DFT results

Crystal	Space group	Case	Method	Remark	Result
melt-quenched amorphous Y-doped HfO₂ (10 cation % Y)	-	-	r2SCAN+rVV10	a learned potential made the glass	volumetric mass density 9.25 g/cc
Tl3AgTe2	P21/c	-	Boltzmann equation in r2SCAN+rVV10	-	mean relative spectral width of the phonon modes at room temperature from Boltzmann transport theory at the r²SCAN level 12.60 %
Al₂CuAg₃	P3m1, trigonal	-	PET-OMat-S (machine-learned potential)	-	lowest zone-center optical phonon frequency (negative if imaginary) 37.54 1/cm
BiPS₄	Ibca, orthorhombic	Cl replacing S (Cl(S)), site 16f at 0.1 0.11 0.5, in the growth that favours it most	r2SCAN+rVV10 with HSE06 band edges	-	formation energy at the VBM for charge state +1 -0.97 eV; formation energy at the VBM for charge state -1 3.01 eV
TiTe₂ (0001) (P-3m1)/La₂Pd₂O₅ (100) (P4₂/m)	-	-	r2SCAN+rVV10	this method failed a lab check: work of separation	W_sep 0.414 J/m^2
InCuPt₂	Fm-3m, cubic	-	HSEsol	-	lowest zone-center optical phonon frequency (negative if imaginary) 98.16 1/cm
I-WCu₂S₄	-	-	r2SCAN+rVV10	-	V_zz(S) 3.75 ×10²¹ V/m²; η_Q(S) 0.69; magnitude of the S quadrupole coupling constant 6.30 MHz; highest S NQR frequency 3.39 MHz
Ag₃IrMg₆	P2₁/m, monoclinic	-	r²SCAN	-	⟨V_Bader⟩(Mg) 6.5 Å³; ⟨V_Bader⟩(Ir) 41.8 Å³; ⟨V_Bader⟩(Ag) 32.4 Å³
MgB₄	Pnma, orthorhombic	-	HSE06	-	calculated direct gap E_g^dir 1.09 eV
Y₂CeCaN₄	P2/m, monoclinic	-	r²SCAN	-	⟨V_Bader⟩(Ca) 11.9 Å³; ⟨V_Bader⟩(Ce) 16.8 Å³; ⟨V_Bader⟩(Y) 13.2 Å³; ⟨V_Bader⟩(N) 16.4 Å³
Au	-	-	r²SCAN	-	net magnetization 0.0 μB per atom
Sr₂SiS₄	P2₁/m, monoclinic	-	r²SCAN	has imaginary modes	ion-clamped dielectric constant 4.37; refractive index (RI) 2.09; birefringence 0.013; reflectivity below the band gap 0.125; electronic part of the polarisability (α_el) 21.8 Å³ per formula unit; frequency of the highest polar LO mode 573 1/cm
K₂TeCl₅	Cmcm, orthorhombic	-	r2SCAN+rVV10	-	DOS at E_F with SOC 0.08 per eV per atom
GaMg₂CuS₄	I-42m, tetragonal	-	r²SCAN	-	root-mean-square displacement of Cu along one axis at 298 K 0.132 Å; root-mean-square displacement of Mg along one axis at 298 K 0.107 Å; root-mean-square displacement of Ga along one axis at 298 K 0.095 Å; root-mean-square displacement of S along one axis at 298 K 0.097 Å
TcSr₂H₆	Fm-3m, cubic	-	HSE06	-	maximum absolute site-projected moment within Tc spheres 0.43 μB
zinc-blende GaN	F-43m	Ga vacancy	HSE06	-	acceptor level (1-/0) above E_v 1.56 eV; acceptor level (1-/0) below E_c 1.44 eV; double acceptor level (2-/1-) above E_v 2.14 eV; double acceptor level (2-/1-) below E_c 0.86 eV; triple acceptor level (3-/2-) above E_v 2.64 eV; triple acceptor level (3-/2-) below E_c 0.37 eV
Ba2Pd6GaAs	R-3m	-	r²SCAN	-	N(E_F) 0.14 per eV per atom
Al₃MnCa₃Si₂	P-62m, hexagonal	-	r²SCAN	-	average imaginary part of the interband relative permittivity (800–2500 nm) 22
CsI3	Pnma	-	r2SCAN+rVV10	-	V_zz(Cs) -1.81 ×10²¹ V/m²; η_Q(Cs) 0.51; magnitude of the Cs quadrupole coupling constant 0.150 MHz; highest Cs NQR frequency 0.031 MHz
cubic BaF₂	-	F self-interstitial (Fᵢ)	r2SCAN with HSE06 band edges	further charges may be stable	ZPL (e⁻ capture at q = 0) 6.85 eV; lattice relaxation energy for electron capture by the 0 charge state 1.26 eV; mean energy of the phonons coupled to electron capture by a center of charge 0 31 meV; lower-bound Huang-Rhys factor for capture of an electron by the defect with charge 0 41.2; classical nonradiative multiphonon (NMP) barrier for electron capture in charge state 0 6.19 eV; PL peak position for radiative electron capture by the 0 charge state 5.59 eV
FeCd₂SbO₆	R3, rhombohedral	-	r2SCAN+U	-	convex hull distance ΔE_hull 0.0 meV per atom; crystal density 6.69 g/cc; heat of formation with spin-orbit effects included -1.592 eV atom⁻¹
Hf4NiPd	P4/mcc	-	r²SCAN	-	V_zz(Hf) 14.3 ×10²¹ V/m²; η_Q(Hf) 0.88; magnitude of the Hf quadrupole coupling constant 1165 MHz; highest Hf NQR frequency 229 MHz; V_zz(Ni) 3.08 ×10²¹ V/m²; η_Q(Ni) 0.00
ordered Cd₀.₅Zn₀.₅Se	P3m1, trigonal	Se on the Cd site (Se(Cd)), in the growth that favours it most	r2SCAN+rVV10 with HSE06 band edges	further charges may be stable	formation energy at the VBM for charge state +2 0.73 eV; formation energy at the VBM for charge state +1 0.94 eV; formation energy at the VBM for charge state 0 1.47 eV; formation energy at the VBM for charge state -1 2.87 eV; formation energy at the VBM for charge state -2 4.17 eV
LaNi2SnAs	P4/nmm	-	r²SCAN	-	V_zz(La) -2.60 ×10²¹ V/m²; η_Q(La) 0.00; magnitude of the La quadrupole coupling constant 12.9 MHz; highest La NQR frequency 2.77 MHz; V_zz(Sn) 3.49 ×10²¹ V/m²; η_Q(Sn) 0.00